First-principles data

HSE06+SOC gives electrons in AsPO5 [P212121] a S at carrier concentration 1e+18 cm⁻³ and T = 900 K of -549 uV/K, a S at carrier concentration 1e+19 cm⁻³ and T = 900 K of -352 uV/K and a S at carrier concentration 1e+20 cm⁻³ and T = 900 K of -168 uV/K.
HSE06+SOC gives hole transport in YMoB₄ [No. 55] a S at carrier concentration 1e+19 cm⁻³ and T = 900 K of 151 uV/K, a S at carrier concentration 1e+20 cm⁻³ and T = 900 K of 275 uV/K and a S at carrier concentration 1e+21 cm⁻³ and T = 900 K of 109 uV/K.
HSE06+SOC predicts that hole transport in Mg₃TeO₆ [No. 148] (remark: The holes are so heavy that they may hop rather than move in bands, which the calculation assumes) has a S at carrier concentration 1e+18 cm⁻³ and T = 900 K of 846 uV/K, a S at carrier concentration 1e+19 cm⁻³ and T = 900 K of 648 uV/K, a S at carrier concentration 1e+20 cm⁻³ and T = 900 K of 450 uV/K and a S at carrier concentration 1e+21 cm⁻³ and T = 900 K of 250 uV/K.
r2SCAN+SOC gives hole transport in Bi₂MgPtO₆ [No. 14] a S at carrier concentration 1e+18 cm⁻³ and T = 900 K of 807 uV/K, a S at carrier concentration 1e+19 cm⁻³ and T = 900 K of 610 uV/K, a S at carrier concentration 1e+20 cm⁻³ and T = 900 K of 412 uV/K and a S at carrier concentration 1e+21 cm⁻³ and T = 900 K of 218 uV/K.